Computed values

crystal & symmetry & theory & remark & result \\
\hline
Cd₃Y & Fm3̄m & PBEsol & - & conventional cell volume 350.0 Å³; number of formula units Z 4; volume per atom 21.87 Å³ \\
BaSi₂ & C2/m & PBEsol & - & cell volume V (Z = 4) 293.7 Å³; volume per atom 24.48 Å³ \\
Rb₃KF₈ & Immm & PET-MAD-S 1.6 (machine-learned potential) & - & unit cell volume (24 atoms) 442.7 Å³; volume per atom 18.45 Å³ \\
PtMgBr₆ & Pnn2 & r2SCAN+rVV10 & - & cell volume V 432.8 Å³; number of atoms in the cell 16; volume per atom 27.05 Å³ \\
NbCoSr₂O₆ & Fm3̄m & vdW-DF3-opt2 & - & unit cell volume (Z = 4) 467.8 Å³ \\
Tl2NdTbSe4 & P2/m & r2SCAN+rVV10 & - & unit cell volume 236.1 Å³; number of atoms in the cell 8 \\
Rb₃SnO₃NH₂ & P1̄ & r2SCAN & - & volume of the conventional unit cell 359.6 Å³; number of atoms in the cell 20; volume per atom 17.98 Å³ \\
CaPd5Te & P4/mmm & r2SCAN & - & unit cell volume (Z = 1) 126.9 Å³ \\
TiWHf₂O₈ & C2/m & PBE & - & unit cell volume (Z = 2) 288.4 Å³; volume per atom 12.01 Å³ \\
Tl2SeO4 & Pnma & r2SCAN+D4 & - & conventional cell volume (28 atoms) 516.0 Å³ \\
Sr3Cu2Sc2O5Te2 & I4/mmm & r2SCAN & - & volume of the conventional unit cell 484.4 Å³; number of atoms in the cell 28; volume per atom 17.30 Å³ \\
L12 PtFe₃ & - & LDA & doubtful & unit cell volume (Z = 1) 43.78 Å³ \\
half-Heusler NiLuSb & F4̄3m & PBEsol & - & volume of the unit cell (Z = 4) 236.5 Å³ \\
chalcopyrite CuBS₂ & - & HSE06 & - & cell volume (Z = 4) 225.9 Å³ \\
SnBaO₂ & P2₁/c & PBEsol & - & unit cell volume 310.7 Å³; number of formula units Z 4 \\
Ti3RuPd4 & P4/mmm & r2SCAN+D3(BJ)-ATM & - & volume of the unit cell 119.3 Å³; number of formula units Z 1 \\
ZnBaOS & Cmcm & r2SCAN+rVV10 & - & unit cell volume (16 atoms) 307.8 Å³; volume per atom 19.24 Å³ \\
Ti₃ZrO₈ & Cmmm & MACE-MPA-0 (machine-learned potential) & - & cell volume (24 atoms) 271.7 Å³ \\
half-Heusler BiMgCu & F4̄3m & LDA & - & volume of the conventional unit cell 250.4 Å³; number of formula units Z 4; volume per atom 20.87 Å³ \\
In₃AlPSb₃ & R3m & LDA & - & unit cell volume (hexagonal axes) 718.1 Å³; number of atoms in the cell 24 \\
BePuO₅H & C2/c & r2SCAN & - & volume of the conventional unit cell 384.0 Å³; number of formula units Z 4 \\
zinc-blende ZnS & F-43m & HSE06 & - & unit cell volume 159.7 Å³; number of formula units Z 4 \\
Al₃Co₄Si & R3 & PBE & - & volume of the conventional unit cell (hexagonal axes) 285.2 Å³; number of atoms in the cell 24 \\
AlSbTeS₂ & Cmc2₁ & optB88-vdW & - & unit cell volume (Z = 4) 559.8 Å³ \\